* Ag₂MgSiSe₄ (space group I4̄), Se vacancy (V_Se): the study of a defect in DD-RSH-CAM (with r2SCAN+rVV10's lattice and size correction) donor ionisation energy EC − ED calculated with DD-RSH-CAM 1.94 eV, defect acceptor ionization energy EA − EV from DD-RSH-CAM 2.51 eV, distance of the deepest anion-vacancy transition level from the closest band edge in DD-RSH-CAM 0.92 eV